First-principles data

According to r2SCAN+rVV10, calibrated, Sr2Sn (Pnma) has a δ_IS(¹¹⁹Sn) of 1.84 mm/s.